DFT results

| crystal | space group | measured | theory | result |
|---|---|---|---|---|
| Sc3Zr4TaN8 | R-3m | - | r²SCAN | hull distance 52 meV atom⁻¹; cohesive energy per atom 7.02 eV/atom; electronic density of states at the Fermi level N(EF) 0.28 per eV per atom; bare Sommerfeld coefficient 10.4 mJ/(mol K²); density 7.13 g cm⁻³; formation energy per atom including spin-orbit coupling -1.954 eV/atom |
| MoSn2 | I4/mcm | - | r²SCAN | hull distance 68 meV atom⁻¹; cohesive energy per atom 3.98 eV/atom; electronic density of states at the Fermi level N(EF) 0.40 per eV per atom; bare Sommerfeld coefficient 2.85 mJ/(mol K²); density 8.88 g cm⁻³; formation energy per atom including spin-orbit coupling 0.070 eV/atom |
| La4Co3C5 | C2/m, no. 12 | - | r²SCAN | hull distance 45 meV atom⁻¹; cohesive energy per atom 5.89 eV/atom; electronic density of states at the Fermi level N(EF) 0.49 per eV per atom; bare Sommerfeld coefficient 13.8 mJ/(mol K²); density 6.46 g cm⁻³ |
| Ti4FeIr | P4/mmm, no. 123 | - | r²SCAN | hull distance 63 meV atom⁻¹; cohesive energy per atom 5.51 eV/atom; electronic density of states at the Fermi level N(EF) 0.70 per eV per atom; bare Sommerfeld coefficient 9.96 mJ/(mol K²); density 8.26 g cm⁻³; formation energy per atom including spin-orbit coupling -0.421 eV/atom |
| Ta32N3 | P2/m, no. 10 | - | r²SCAN | hull distance 17 meV atom⁻¹; cohesive energy per atom 7.94 eV/atom; electronic density of states at the Fermi level N(EF) 0.86 per eV per atom; bare Sommerfeld coefficient 71.4 mJ/(mol K²); density 16.31 g cm⁻³; formation energy per atom including spin-orbit coupling -0.260 eV/atom |
| ScNi2In | P63/mmc | - | r²SCAN | hull distance 31 meV atom⁻¹; cohesive energy per atom 4.37 eV/atom; electronic density of states at the Fermi level N(EF) 0.66 per eV per atom; bare Sommerfeld coefficient 6.20 mJ/(mol K²); density 7.39 g cm⁻³ |
| Mg2PdAl | P63/mmc | - | r²SCAN | hull distance 3 meV atom⁻¹; cohesive energy per atom 3.29 eV/atom; electronic density of states at the Fermi level N(EF) 0.28 per eV per atom; bare Sommerfeld coefficient 2.68 mJ/(mol K²); density 4.20 g cm⁻³ |
| Ta5Cu | Cmmm, no. 65 | - | r²SCAN | hull distance 110 meV atom⁻¹; cohesive energy per atom 7.18 eV/atom; electronic density of states at the Fermi level N(EF) 1.02 per eV per atom; bare Sommerfeld coefficient 14.46 mJ/(mol K²); density 15.74 g cm⁻³; formation energy per atom including spin-orbit coupling 0.103 eV/atom |
| Ti3Ni2Ru | P4/mmm | - | r²SCAN | hull distance 58 meV atom⁻¹; cohesive energy per atom 5.43 eV/atom; electronic density of states at the Fermi level N(EF) 0.84 per eV per atom; bare Sommerfeld coefficient 11.82 mJ/(mol K²); density 7.29 g cm⁻³ |
| InAl2B28 | P1, no. 1 | - | r²SCAN | hull distance 9 meV atom⁻¹; cohesive energy per atom 5.92 eV/atom; electronic density of states at the Fermi level N(EF) 0.05 per eV per atom; bare Sommerfeld coefficient 3.7 mJ/(mol K²); density 3.17 g cm⁻³ |
| NbNiP2 | Pnma, no. 62 | density = 6.25 g/cm³ (orthorhombic, directly measured density) | r²SCAN | hull distance 11 meV atom⁻¹; cohesive energy per atom 5.27 eV/atom; electronic density of states at the Fermi level N(EF) 0.31 per eV per atom; bare Sommerfeld coefficient 2.96 mJ/(mol K²); density 6.46 g cm⁻³ |
| Zr2Zn3 | Fdd2, no. 43 | - | r²SCAN | hull distance 63 meV atom⁻¹; cohesive energy per atom 3.45 eV/atom; electronic density of states at the Fermi level N(EF) 0.63 per eV per atom; bare Sommerfeld coefficient 7.45 mJ/(mol K²); density 7.11 g cm⁻³ |
| YMn6In6 | Imm2, no. 44 | - | r²SCAN | hull distance 13 meV atom⁻¹; cohesive energy per atom 3.09 eV/atom; electronic density of states at the Fermi level N(EF) 0.59 per eV per atom; bare Sommerfeld coefficient 18.2 mJ/(mol K²); density 7.22 g cm⁻³ |
| CaCo | R-3m, no. 166 | - | r2SCAN+rVV10 | hull distance 114 meV atom⁻¹; cohesive energy per atom 3.49 eV/atom; electronic density of states at the Fermi level N(EF) 0.50 per eV per atom; bare Sommerfeld coefficient 2.38 mJ/(mol K²); density 3.32 g cm⁻³ |
| Zr2O | P-3m1, no. 164 | - | r²SCAN | hull distance 73 meV atom⁻¹; cohesive energy per atom 6.65 eV/atom; electronic density of states at the Fermi level N(EF) 0.28 per eV per atom; bare Sommerfeld coefficient 1.98 mJ/(mol K²); density 6.83 g cm⁻³ |
| Ca3Pt2Ge4 | C2/m, no. 12 | - | r²SCAN | hull distance 34 meV atom⁻¹; cohesive energy per atom 4.52 eV/atom; electronic density of states at the Fermi level N(EF) 0.38 per eV per atom; bare Sommerfeld coefficient 8.01 mJ/(mol K²); density 7.00 g cm⁻³; formation energy per atom including spin-orbit coupling -0.827 eV/atom |